First-principles data

When cesium tungstate (Cs₂WO₄) [Pnma] is calculated with r2SCAN, the mean on site force constant (Cs) is 31 N/m, the mean on site force constant (W) is 1073 N/m and the mean on site force constant (O) is 254 N/m.
When Na2CeCdO4 [P2/m] is calculated with r2SCAN, the mean on site force constant (Na) is 50 N/m, the mean on site force constant (Ce) is 301 N/m, the mean on site force constant (Cd) is 120 N/m and the mean on site force constant (O) is 115 N/m.